Calculated properties

| Crystal | Symmetry | Functional | Result |
|---|---|---|---|
| Ag4SCl2 | P2_1/m, No. 11 | r2SCAN+rVV10 | mh* (DOS) 3.0 m_0; Nv at 300 K 1.3e+20 per cm³; splitting of the top two valence bands 0.58 eV |
| IrHBr4 | C2/c | r2SCAN+rVV10 | mh* (DOS) 6.6 m_0; Nv at 300 K 4.3e+20 per cm³; splitting of the top two valence bands 0.00 eV |
| CdSn2O2IBr | Cm, No. 8 | r2SCAN+rVV10 | mh* (DOS) 3.0 m_0; Nv at 300 K 1.3e+20 per cm³; splitting of the top two valence bands 0.38 eV |
| GeV2Br6 | C2/m, No. 12 | r2SCAN+U+rVV10 | mh* (DOS) 6.2 m_0; Nv at 300 K 3.9e+20 per cm³; VB1–VB2 splitting in the spin channel of the VBM 0.00 eV |
| CdBrF | P21/m | r2SCAN+rVV10 | mh* (DOS) 3.1 m_0; Nv at 300 K 1.4e+20 per cm³; splitting of the top two valence bands 0.15 eV |
| Hf(H2PO4)(PO4)·2H2O | P2_1, No. 4 | r2SCAN+rVV10 | mh* (DOS) 8.1 m_0; Nv at 300 K 5.8e+20 per cm³; splitting of the top two valence bands 0.02 eV |
| CdOH | C2/m, No. 12 | r2SCAN+rVV10 | mh* (DOS) 1.6 m_0; Nv at 300 K 5.2e+19 per cm³ |